Simulation summary

* monoclinic CrV4O6 in No. 12: r²SCAN+U cell volume V (Z = 2) 227.7 Å³